| Compound | Space group | Functional | Remark | Result |
|---|---|---|---|---|
| cubic chromium(III) nitride | - | PBEsol | not the ground state | unit cell volume 66.83 Å³; number of atoms in the cell 8; volume per atom 8.354 Å³ |
| Nb4B2PtSe | P-6m2 | MACE-MPA-0 (machine-learned potential) | - | cell volume V 120.4 Å³; number of formula units Z 1 |
| ordered EuTa2W0.5Mo0.5S6 | Amm2, orthorhombic | r²SCAN | - | unit cell volume (40 atoms) 840.0 Å³ |
| tetragonal copper nitroprusside (CuFeC5N6O) | - | r²SCAN | - | unit cell volume 547.9 Å³; number of formula units Z 2 |